Computed values

VRhPt2 [P4/mmm] by DFT (r2SCAN) => reflectance at a wavelength of 450 nm 69 %, reflectance at a wavelength of 550 nm 66 %, reflectance at a wavelength of 633 nm 66 %, reflectance at a wavelength of 650 nm 65 %
Ba2Ag2In [C2/m] by DFT (r2SCAN) => width of the energy range where the principal components of Re ε differ in sign 0.00 eV, ⟨ε_2^inter⟩ (800–2500 nm) 32
Pt4In3Sn [I4/mmm] by DFT (r2SCAN) => lowest zone-centre optic mode frequency (negative when imaginary) 33.32 1/cm
C10H10CdCl2N2S2 [Fdd2] by r²SCAN+rVV10 => average Bader charge of N -1.34 e, average Bader charge of H 0.19 e, average Bader charge of Cd 1.03 e, average Bader charge of C 0.15 e, average Bader charge of S -0.17 e, average Bader charge of Cl -0.69 e
NiPt6Al [Fmmm] by DFT (r2SCAN) => second-order elastic constant C11 423 GPa, second-order elastic constant C12 170 GPa, second-order elastic constant C13 177 GPa, second-order elastic constant C22 298 GPa, second-order elastic constant C23 257 GPa, second-order elastic constant C33 272 GPa
MoPt on amorphous HfO2 by DFT (r2SCAN) (remark: a learned potential made the glass; this method failed a lab check: effective work function on HfO₂) => EWF 4.248 eV
BaBi(BF4)F6 [Pnma] by DFT (r2SCAN) => number of 5p electrons per barium atom in filled states 6.0, occupied Ba 5p band center relative to the valence band maximum -8.21 eV, number of 6s electrons per bismuth atom in filled states 0.9, occupied Bi 6s band center relative to the valence band maximum -7.93 eV, number of 6p electrons per bismuth atom in filled states 0.8, occupied Bi 6p band center relative to the valence band maximum -3.47 eV
Fe6SiP2 [P-6] by DFT (r2SCAN) => net magnetic moment μ 1.3 μB/atom